a-Se-Ge-Si (31 at.% Ge and 8 at.% Si, balance Se) was studied in HSE06 (remark: a learned potential made the glass), where its calculated gap without tail states equals 2.238 eV.